Simulation summary

HfZrS4 in P2/m, no. 10
functional: PET-MAD-S 1.6+D3(BJ) (machine-learned potential)
cell volume V (6 atoms): 135.3 Å³

In7PAs6 in R3m
functional: DFT-r2SCAN
cell volume V (hexagonal axes, 42 atoms): 1180 Å³

CdZn2Se3 in Cc
functional: r2SCAN+rVV10
cell volume V: 582.5 Å³
number of atoms in the cell: 24

ZnP2 in P4_12_12, no. 92
functional: DFT-HSE06
cell volume V: 479.5 Å³
number of atoms in the cell: 24

La3Y5Pd4 in P4/mmm, no. 123
functional: DFT-r2SCAN
cell volume V (Z = 1): 312.8 Å³

InCuSnBi in P3m1, no. 156
functional: MACE-MPA-0 (machine-learned potential)
cell volume V (4 atoms): 105.5 Å³

YLuSi2 in Amm2
functional: PET-OMat-S (machine-learned potential)
cell volume V (Z = 2): 167.9 Å³
volume per atom: 20.99 Å³

CaRu2Al3 in P4/mmm, no. 123
functional: DFT-PBEsol
cell volume V (6 atoms): 97.12 Å³